Computed values

TaPt2 in Cmcm
functional: r2SCAN
ρa(300 K): 27 uOhm cm
300 K resistivity in the b direction: 22 uOhm cm
resistivity parallel to c at 300 K: 20 uOhm cm

Nb4GaSnC2 in P-6m2, #187
functional: PBEsol + spin-orbit coupling
ρa(300 K): 17 uOhm cm
resistivity parallel to c at 300 K: 76 uOhm cm

Y3Rh3Ga8 in Immm
functional: r2SCAN
ρa(300 K): 54 uOhm cm
300 K resistivity in the b direction: 46 uOhm cm
resistivity parallel to c at 300 K: 120 uOhm cm

Ta4CuGe in I422, #97
functional: r2SCAN
ρa(300 K): 59 uOhm cm
resistivity parallel to c at 300 K: 27 uOhm cm

Pt2Mo-type VNi2 in Immm, #71
functional: r2SCAN
ρa(300 K): 9.2 uOhm cm
300 K resistivity in the b direction: 13 uOhm cm
resistivity parallel to c at 300 K: 41 uOhm cm

Sc4SbTe3 in I4/mmm, #139
functional: PBEsol + spin-orbit coupling
ρa(300 K): 33 uOhm cm
resistivity parallel to c at 300 K: 53 uOhm cm

ErPtSn in P-62m, #189
functional: r2SCAN
ρa(300 K): 44 uOhm cm
resistivity parallel to c at 300 K: 18 uOhm cm

Zr3Al2 in P4_2/mnm, #136
functional: r2SCAN
ρa(300 K): 180 uOhm cm
resistivity parallel to c at 300 K: 69 uOhm cm
expt.: resistivity 85 μΩ cm (293 K)